Compound	Space group	Case	Theory	Remark	Result
CaWO4	I41/a	-	HSE06	-	highest vibrational frequency at Γ including longitudinal-transverse optical splitting 949 cm^-1
bixbyite indium oxide	-	indium–oxygen divacancy (V_In–V_O)	PBE0	the host may rearrange around v_In–v_O(+2)	(+2/−1) defect level above the top of the valence band 1.87 eV
sulphotsumoite (Bi3Te2S)	-	Au substituting for Bi (Au_Bi) (next to 3 S), on 1 of 18 sublattice sites	rev-vdW-DF2	doubtful: it includes the strain energy of another functional's geometry	substitution energy 1.57 eV
Lu2Cu2In	P4/mbm	-	r²SCAN	-	net magnetic moment μ 0.00 Bohr magnetons per atom
Ta2Ru2SbAs	Pm	-	r²SCAN	-	elastic constant C46 7.3 GPa
InSiS3	P-31m	-	r2SCAN+rVV10 and r2SCAN	-	frequency of the most intense IR-active phonon 515 cm^-1; IR intensity of the most intense mode 996 km/mol; infrared intensity sum 1886 km/mol; highest LO frequency of the IR-active modes 549 cm^-1
BaPbO3(110) (Imma) on an YVO4(110) (I41/amd) substrate	-	-	r2SCAN+rVV10	-	interface separation energy 1.09 J m-2; minimum atom–atom distance between film and substrate 2.21 Å; interfacial dipole -2.07 eV
Al5N3As2	C2	-	PET-OMat-S+D3(BJ) (machine-learned potential)	-	ΔHf -0.85 eV/atom
Ti4Fe2IrRh	P4/mmm	(1,1) superlattice	PBEsol+SOC	-	net magnetic moment μ 0.18 Bohr magnetons per atom
B4PBiSb2	R3m	-	LDA	-	frequency of the lowest Γ-point optical mode (negative values denote imaginary frequencies) 69.03 cm^-1
KLi2AsSe4	I-42m	interstitial H (H_i), in the growth limit that most favours this defect	r2SCAN+rVV10 with HSE06 band edges	-	midgap formation energy 1.34 eV
ScNb2Zn6	P6/mmm	-	r²SCAN	-	cell volume per atom 15.7 Å³ per atom
lanthanum disilicate (La2Si2O7)	P1	-	GW (G0W0@r2SCAN)	-	quasi-particle pole strength at the valence band top 0.79; Z(CBM) 0.82
strontium stannate (SrSnO3)	Cmcm	interstitial H (H_i)	r2SCAN with HSE06 band edges	-	(+1/0) defect level above the top of the valence band 4.09 eV; (+1/0) defect level below the bottom of the conduction band 0.03 eV
HfCoRhIn	F-43m	-	r²SCAN	-	density of electronic states at εF 0.29 per eV per atom
Fr2LiGdI6	Fm-3m	-	r2SCAN+rVV10	-	energy above the convex hull 0.0 meV atom⁻¹; ρ 5.35 g/cm3; ΔEf with SOC -1.633 eV/atom